{"formula": "IrTeCl", "sg": "P4₂/mmc, #131", "xc": "r²SCAN+rVV10", "formation energy from the elements [eV per atom]": -0.42}
{"formula": "HfMoCO", "sg": "P3m1, #156", "xc": "r2SCAN", "formation energy from the elements [eV per atom]": -1.07}
{"formula": "Ba₃MoTc₂O₉", "sg": "P4/mmm, #123", "xc": "r²SCAN+U", "total magnetic moment per atom [Bohr magnetons per atom]": 0.00}
{"formula": "InTeCl", "sg": "Pmmn, #59", "xc": "optB86b-vdW", "crystallographic density D_x [g/cc]": 5.07, "N(E_F) [per eV per atom]": 0.238}
{"formula": "KNaTa2S4", "sg": "P-3m1", "case": "temperature: 300", "xc": "Boltzmann equation in PET-MAD, on a structure that the potential relaxed and DFT didn't", "coherence fraction κ_C/κ_L at 300 K (MLIP, BTE) [%]": 1, "four-phonon scattering fraction for heat-carrying phonons at 300 K (BTE, MLIP) [%]": 14, "MLIP-BTE mean free path Λ_50 at 50% thermal conductivity accumulation at 300 K [nm]": 54.6}
{"formula": "Ra₂Cu₃O₄Br₂", "sg": "I4/mmm, #139", "xc": "rev-vdW-DF2", "crystallographic density D_x [g/cc]": 5.95, "decomposition energy ΔE_d (compound minus competing phases) [meV/atom]": 9, "N(E_F) [per eV per atom]": 0.25}
{"formula": "Mg(OH)Br", "sg": "Pnma, #62", "xc": "r²SCAN+rVV10", "V/N [Å3/atom]": 14.7}
{"formula": "rock-salt ZrC", "sg": "Fm-3m", "xc": "PBEsol", "bulk elastic modulus [GPa]": 237, "observed": "bulk modulus = 220 GPa (single crystal, 298 K)"}